Crystal, Symmetry, System, Method, Result, observed
CrO3, Cmcm, -, "r2SCAN, of the electrons alone, at long wavelengths", birefringence 0.496; refractive index n 2.033, "CrO3 (Ama2): refractive index = 1.634 (film, at 193 nm)"
Nb2GaC MAX phase, P63/mmc, -, DFT (PBEsol), cell volume per atom 14.2 Å³ per atom, -
CaPdF4, I41/a, temperature: 300, Boltzmann equation in PET-MAD (on a structure that the potential relaxed and DFT didn't), "MFP below which phonons contribute 50% of κ_lat at 300 K (ML potential, BTE) 5.5 nm", -
SrCr2O7, P42/nmc, -, hybrid DFT (HSE06), calculated smallest direct gap 3.95 eV, -
K5NaO2Cl2, Amm2, -, "r2SCAN+rVV10, for one domain at 0 K", absolute value of the piezoelectric charge constant d_33 along the c axis 4.3 pC/N, -
Cd2HgSeTe2, I-4m2, -, DFT (PBEsol), Voigt–Reuss–Hill shear modulus 14.33 GPa; VRH-averaged elastic modulus E 38.86 GPa; elastic tensor component C11 69.09 GPa; elastic tensor component C12 27.91 GPa; elastic tensor component C13 39.01 GPa; elastic tensor component C33 54.11 GPa, -
Gd2PbGe2, P4/mbm, -, DFT (r2SCAN), modulus of rigidity 16 GPa; Young's modulus E 46 GPa, -
CaCu3Co4O12, Im-3, -, "a learned potential, Reuss's bound at 300 K, on a structure that the potential relaxed and DFT didn't", MLIP-predicted bulk modulus (Reuss average) at 300 K 209.8 GPa, -
RhTeI, P3m1, -, rev-vdW-DF2, theoretical density 7.24 g/cm3; signed distance to the hull of all other phases (positive above) 25 meV/atom, -
GaAl3Sb4, P3m1, -, DFT (PBE), cell volume per atom 30.3 Å³ per atom, -
LuMg2Rh, Cmcm, -, DFT (r2SCAN), net magnetization 0.00 μB/atom, -
NaLi2PtH3, P4/mmm, -, DFT (r2SCAN), cell volume per atom 11.0 Å³ per atom, -